DFT results

monoclinic BiMnO3 [C2/c]
functional: RPBE
site-resolved spin magnetic moment of Mn: 3.37 Bohr magnetons
measured: BiMnO3 (monoclinic perovskite, C2): ordered moment 3.2 μB (for Mn, 20 K, neutron powder diffraction)

spinel MnFe2O4
functional: LAK
site-resolved spin magnetic moment of Mn: 3.85 Bohr magnetons
site-resolved spin magnetic moment of Fe: 3.95 Bohr magnetons
measured: ordered moment 4.6 μB (spinel, for Mn, 4.2 K, tetrahedral A site, neutron diffraction), ordered moment 3.78 μB (spinel, for Fe, 300 K, octahedral B site, neutron diffraction)

braunite Mn7SiO12
functional: vdW-DF-cx
site-resolved spin magnetic moment of Mn: 3.88 Bohr magnetons

rutile MnF2 [P42/mnm]
functional: r2SCAN+D4
site-resolved spin magnetic moment of Mn: 4.21 Bohr magnetons
measured: ordered moment 5 μB (rutile, for Mn)